Calculations on Nb6IrAu in Pm-3 with r²SCAN yield a reflectivity (450 nm) of 67 %, a reflectivity (550 nm) of 65 %, a reflectivity (633 nm) of 67 % and a reflectivity (650 nm) of 68 %.

With r²SCAN, we obtain for Y2Co2Sn in #65 a DOS(EF) of 0.33 per eV per atom.

With r²SCAN, we obtain for Sc4NiPd3 in #123 (remark: metallic, and in good metals electrons carry most of the heat) a bulk/shear modulus ratio of 2.85, a P-wave velocity VP of 5.13 km s⁻¹, a vt of 2.51 km s⁻¹, a mean sound velocity vm of 2.82 km s⁻¹, a θD of 324 K and a minimum lattice contribution to the thermal conductivity of 0.84 W m-1 K-1.

Calculations on GaCrO3 in C2/c with r2SCAN+U yield a maximum sphere-projected spin moment of 2.44 μB.